DFT results

formula  space group  theory  remark  result
MnFeCo3PtNi2  P2/m  DFT-PBEsol  doubtful: it relaxed to a cell whose proportions differ from the given one's by over 8%  unit cell volume (8 atoms) 90.86 Å³
LiMg26Se26I  F-43m  HSEsol  -  cell volume (216 atoms) 5629 Å³
KRbSn2O3  R-3m  DFT-PBEsol  -  cell volume (hexagonal axes) 467.4 Å³; number of formula units Z 3; volume per atom 22.26 Å³
Zr4Sc2C3  C2/m  DFT-HSE06  -  unit-cell volume (Z = 2) 309.8 Å³
Y5CSe4  I4/m  MACE-MPA-0 (machine-learned potential)  -  cell volume (Z = 2) 455.2 Å³
calcium superoxide (Ca(O2)2)  C2/m  r2SCAN+rVV10  -  unit cell volume 126.7 Å³; number of formula units Z 2
RaCo2(PO4)2·H2O  C2  r2SCAN+U  -  unit cell volume 387.5 Å³; number of atoms in the cell 32
Ni5In3Sn2  Cmcm  DFT-PBEsol  -  conventional cell volume 628.2 Å³; number of formula units Z 4
ZrCuAgZn  F-43m  DFT-r2SCAN  -  cell volume 254.7 Å³; number of atoms in the cell 16
AgSO4  C2/c  DFT-r2SCAN  -  unit-cell volume 337.2 Å³; number of atoms in the cell 24
KNi2S2  I4/mmm  DFT-r2SCAN  -  volume of the conventional unit cell (Z = 2) 178.4 Å³
LuScB2O6  R-3  DFT-PBEsol  -  volume of the conventional unit cell (hexagonal axes) 316.3 Å³; number of formula units Z 3